When a Ge_Ga-F_O pair in β-gallium oxide (C2/m) is calculated with PBE0, the transition level above valence band (+2/0) is 4.07 eV.

When S on As's site in CdInAsS (R3m) is calculated with HSE, the transition level above valence band (+1/0) is 0.91 eV and the transition level below conduction band (+1/0) is 0.00 eV.

When V_B in monoclinic BaBiBS4 (C2/m) is calculated with r2SCAN with HSE06 band edges, the transition level above valence band (-1/-3) is 1.79 eV and the transition level below conduction band (-1/-3) is 1.00 eV.

When Mg_Al in monoclinic AlV3O9 (C2/c) is calculated with HSE, the transition level above valence band (+1/-1) is 0.79 eV and the transition level below conduction band (+1/-1) is 3.11 eV.

When V_O in tetragonal Sr3GeO5 (P4/ncc) (crystallographic site 4c, frac. coords. [0.25, 0.25, 0.21]) is calculated with HSE (remark: further charges may be stable), the transition level above valence band (+2/+1) is 2.89 eV, the transition level below conduction band (+2/+1) is 1.73 eV, the transition level above valence band (+1/0) is 4.01 eV and the transition level below conduction band (+1/0) is 0.62 eV.

We ran r2SCAN+rVV10 with HSE06 band edges on C vacancy in C6H4CsNO3 (P21/c) (site 4e at 0.49 0.0 0.66) (remark: further charges may be stable) and found that its transition level above valence band (+1/0) is 0.96 eV and its transition level below conduction band (+1/0) is 2.81 eV.

We ran HSE on Li_As in beta-LiAsSe2 (remark: further charges may be stable) and found that its transition level above valence band (+2/0) is 0.41 eV, its transition level below conduction band (+2/0) is 0.88 eV, its transition level above valence band (0/-2) is 1.01 eV and its transition level below conduction band (0/-2) is 0.28 eV.

When As_Si in tetragonal Zn2SnSiP4 (I-4) is calculated with HSE, the transition level above valence band (+1/0) is 1.44 eV, the transition level below conduction band (+1/0) is 0.50 eV, the transition level above valence band (0/-1) is 1.80 eV and the transition level below conduction band (0/-1) is 0.15 eV.

When Mg_In in monoclinic Cu2HgIn2S5 (Cm) (2a position with (x, y, z) = (0.79, 0, 0.81)) is calculated with HSE, the transition level above valence band (0/-1) is 0.03 eV and the transition level below conduction band (0/-1) is 0.72 eV.

We ran HSE on V_O in bronze-phase titanium dioxide (on the 4i (0.13, 0, 0.5) site) (remark: further charges may be stable) and found that its transition level above valence band (+2/+1) is 3.95 eV and its transition level below conduction band (+2/+1) is 0.43 eV.

We ran r²SCAN on a Sr_Hf-N_O pair in baddeleyite-type hafnium oxide (remark: the host may rearrange around N_O–Sr_Hf(+4); N_O–Sr_Hf(+4) may not be converged) and found that its transition level above valence band (+4/+3) is -0.42 eV.

When C_O in monoclinic Cd2P6O17 (P2_1/c) (2a position with (x, y, z) = (0, 0, 0)) is calculated with HSE (remark: By its imaginary polar vibration the perfect crystal would distort at 0 K, and these numbers are for the undistorted form), the transition level above valence band (-1/-2) is 4.94 eV and the transition level below conduction band (-1/-2) is 1.51 eV.

When interstitial Ag in amorphous Sc2O3 (mean over sites) is calculated with HSE (remark: this method failed its lab check; a learned potential made the glass), the transition level above valence band (+3/+2) is 1.47 eV, the transition level below conduction band (+3/+2) is 4.01 eV, the transition level above valence band (+2/+1) is 1.03 eV, the transition level below conduction band (+2/+1) is 4.46 eV, the transition level above valence band (+1/0) is 4.31 eV and the transition level below conduction band (+1/0) is 1.17 eV.

We ran r2SCAN with HSE06 band edges on S_i in tetragonal Zn4BeS5 (I-4m2) and found that its transition level above valence band (+2/+1) is 0.42 eV, its transition level below conduction band (+2/+1) is 3.33 eV, its transition level above valence band (+1/0) is 1.12 eV, its transition level below conduction band (+1/0) is 2.64 eV, its transition level above valence band (0/-1) is 3.12 eV and its transition level below conduction band (0/-1) is 0.63 eV.

We ran HSE on Cr_Si in β-silicon carbide and found that its transition level above valence band (+1/0) is 0.18 eV and its transition level below conduction band (+1/0) is 2.05 eV. Experimentally, SiC (4H, P63mc) has a defect level below the conduction band of 0.18 eV (for Cr, donor) and a defect level below the conduction band of 0.15 eV (for Cr, donor).

When Sn on Ge's site next to interstitial H in zinc-blende SiGe (F-43m) (an ordered alloy) is calculated with HSE (remark: Sn_Ge–H_i(+1) can rearrange into a lower defect), the transition level above valence band (+1/-1) is 0.46 eV and the transition level below conduction band (+1/-1) is 0.64 eV.

When interstitial H in GeAs2O4 (P21/c) is calculated with r2SCAN with HSE06 band edges (remark: further charges may be stable), the transition level above valence band (+1/-1) is 1.84 eV and the transition level below conduction band (+1/-1) is 2.14 eV.

We ran HSE on P vacancy in Sr3Ga2P4 (C2/c) (site 8f at 0.16 0.08 0.58) (remark: further charges may be stable) and found that its transition level above valence band (0/-1) is 1.04 eV and its transition level below conduction band (0/-1) is 0.74 eV.

We ran HSE on Sn_In in Rh2O3(II)-type indium oxide and found that its transition level above valence band (+1/0) is 2.46 eV and its transition level below conduction band (+1/0) is 0.01 eV.

We ran r2SCAN with HSE06 band edges on F_O in rhombohedral barium titanate (remark: further charges may be stable) and found that its transition level above valence band (+1/0) is 3.52 eV.

When S_O in laurionite-type lead hydroxyiodide is calculated with r2SCAN with HSE06 band edges (remark: further charges may be stable), the transition level above valence band (+2/+1) is 0.58 eV, the transition level below conduction band (+2/+1) is 3.11 eV, the transition level above valence band (+1/0) is 0.60 eV, the transition level below conduction band (+1/0) is 3.09 eV, the transition level above valence band (0/-2) is 3.13 eV and the transition level below conduction band (0/-2) is 0.55 eV.

We ran r2SCAN+rVV10 with HSE06 band edges on P_S in tetragonal Ba3TiS5 (I4/mcm) (Wyckoff 16l, x/a = 0.15, y/b = 0.65, z/c = 0.35) and found that its transition level above valence band (+2/+1) is 0.20 eV, its transition level below conduction band (+2/+1) is 2.00 eV, its transition level above valence band (+1/-1) is 0.94 eV and its transition level below conduction band (+1/-1) is 1.27 eV.

We ran r²SCAN on a V_Si-Zr_Si pair in alpha-quartz silica (P3_221) (remark: Zr_Si–v_Si can rearrange into a lower defect) and found that its transition level above valence band (0/-1) is 1.65 eV.

We ran r2SCAN with HSE06 band edges on H_i in monoclinic CaMg3GeN4 (Cm) (remark: further charges may be stable) and found that its transition level above valence band (+1/-1) is 2.03 eV and its transition level below conduction band (+1/-1) is 0.29 eV.

We ran HSE on Cu_i in β-yttrium fluoride (remark: further charges may be stable) and found that its transition level above valence band (+3/+2) is 1.15 eV, its transition level below conduction band (+3/+2) is 9.10 eV, its transition level above valence band (+2/+1) is 4.46 eV, its transition level below conduction band (+2/+1) is 5.79 eV, its transition level above valence band (+1/-1) is 7.74 eV and its transition level below conduction band (+1/-1) is 2.51 eV.

We ran HSE on Eu_Ca in hexagonal calcium zinc oxysulfide (P6_3mc) and found that its transition level above valence band (+1/0) is 2.11 eV and its transition level below conduction band (+1/0) is 1.93 eV.

We ran HSE on Sn_In in tetragonal Cu2InAlTe4 (I-4) and found that its transition level above valence band (+1/0) is 0.82 eV, its transition level below conduction band (+1/0) is 0.73 eV, its transition level above valence band (0/-1) is 1.15 eV and its transition level below conduction band (0/-1) is 0.40 eV.

When Te on Ta's site in Ta6O13(TeO3)2 (P63/m) is calculated with r2SCAN+rVV10 with HSE06 band edges, the transition level above valence band (+1/-1) is 2.54 eV and the transition level below conduction band (+1/-1) is 1.80 eV.

When W_Bi in orthorhombic bismuth tungstate (Pca2_1) (4a position with (x, y, z) = (0.02, 0.58, 0.49)) is calculated with r2SCAN with HSE06 band edges (remark: further charges may be stable), the transition level above valence band (+3/+2) is 2.68 eV and the transition level below conduction band (+3/+2) is 0.67 eV.

We ran DD-RSH-CAM on Li_Ca in anorthite (CAS2) (P-1) (on the 2i (0.19, 0.08, 0.08) site) (remark: further charges may be stable) and found that its transition level above valence band (0/-1) is 2.63 eV and its transition level below conduction band (0/-1) is 6.84 eV.

We ran HSE on Ca vacancy in NaCa2Si3O8(OH) (P-1) (site 2i at 0.36 0.42 0.15) and found that its transition level above valence band (-1/-2) is 1.86 eV and its transition level below conduction band (-1/-2) is 4.90 eV.

When interstitial H in BaSr2F6 (I4/mmm) is calculated with HSE, the transition level above valence band (+1/-1) is 5.55 eV and the transition level below conduction band (+1/-1) is 3.11 eV.